Computed values

According to r²SCAN, FeTe2Ti6 in P-62m, #189 has an average Fe spin magnetic moment within the atomic sphere of 1.63 μB. According to r²SCAN, Co2Mg2Sc7 in Imm2, #44 has an average Co spin magnetic moment within the atomic sphere of 0.89 μB.